Zn3CdO8 (zinc cadmium oxide) [R-3]
functional: HSE06
unit-cell volume (hexagonal axes): 375.9 Å³
number of formula units Z: 3
volume per atom: 10.44 Å³

Sc-Rh-In compound ScRhIn5 [P4/mmm]
functional: r2SCAN
unit-cell volume: 152.9 Å³
number of atoms in the cell: 7